DFT results

C₆H₈Cl₂CuN₂ (C2/m), (201̄) facet, Cl termination above 2 H; r2SCAN+rVV10; moment within spheres of topmost atoms (Cu): 0.58 μB
NiUSe₃ (Pnma), (101) facet, 2 Se termination above U; r²SCAN; moment within spheres of topmost atoms (U): 2.09 μB
Fe3Ga2 (R-3m), (01-15) surface, ending in Fe3Ga2 over Fe3Ga2; r²SCAN; moment within spheres of topmost atoms (Fe): 2.75 μB
CoPd2Pt (P4mm), (100) surface, ending in half a plane of PdPt over CoPd; r²SCAN; moment within spheres of topmost atoms (Pt): 0.36 μB; moment within spheres of topmost atoms (Pd): 0.34 μB; moment within spheres of topmost atoms (Co): 2.28 μB